Crystal, Symmetry, Method, Formation energy from the elements [eV atom⁻¹]
Ca2PbBr6, C2/m, r²SCAN+rVV10, -2.1